Computed values

Within HSE06, monoclinic TcAgO4Br (C2/m) is found to have a calculated Eg of 1.43 eV.
F replacing O in monoclinic Ga2Si2O7 (P21/c) (4e site (0.3, 0.51, 0.15)) was studied in HSE06, where its (-/+) level relative to the valence band maximum equals 4.94 eV and its (-/+) level's depth below the conduction band minimum equals 0.89 eV.
Mobile holes (h⁺) in tetragonal strontium hafnate (I4/mcm) was studied in r2SCAN+SOC, where its Seebeck coefficient at room temperature and a carrier concentration of 1e+18 cm⁻³ equals 723 μV/K, its Seebeck coefficient at room temperature and a carrier concentration of 1e+19 cm⁻³ equals 525 μV/K, its Seebeck coefficient at room temperature and a carrier concentration of 1e+20 cm⁻³ equals 333 μV/K and its Seebeck coefficient at room temperature and a carrier concentration of 1e+21 cm⁻³ equals 163 μV/K.
Experiment gives LiVO3 (C2/c) a density of 3.0005 g/cm³ (monoclinic). Within r²SCAN, clinopyroxene-type lithium metavanadate is found to have a volumetric mass density of 3.03 g/cm^3, a formation energy ΔEcp relative to the most competing phases of -4 meV per atom and a cohesive energy (E_coh) of 5.48 eV/atom.